Simulation summary

C7H6CuIN4 (C2, #5), electrons as charge carriers; r²SCAN + spin-orbit coupling (remark: The electrons are so heavy that they may hop rather than move in bands, which the calculation assumes); highest power factor normalised by the relaxation time at room temperature 8.3 ×10¹⁰ W/(m K² s); highest power factor normalised by the relaxation time at 600 K 7.3 ×10¹⁰ W/(m K² s); highest power factor normalised by the relaxation time at 900 K 6.1 ×10¹⁰ W/(m K² s)